Calculated properties

crystal, space group, case, functional, remark, (PF/τ)_max (300 K) [×10¹⁰ W/(m K² s)], (PF/τ)_max (600 K) [×10¹⁰ W/(m K² s)], (PF/τ)_max (900 K) [×10¹⁰ W/(m K² s)]
O6SSb2, #18, p-type conduction, HSE06 + SOC, -, 17, 31, 38
potassium nonahydridorhenate (K2ReH9), #189, p-type conduction, r2SCAN + SOC, "The holes are so heavy that they may hop rather than move in bands, which the calculation assumes", 4.4, 5.6, 5.8
LAMOX (La2Mo2O9), #1, p-type conduction, r2SCAN + SOC, "The holes are so heavy that they may hop rather than move in bands, which the calculation assumes", 8.3, 9.3, 8.9
C10H16Ag2I4N4, P-1, electrons, r2SCAN + SOC, -, 5.1, 7.5, 7.9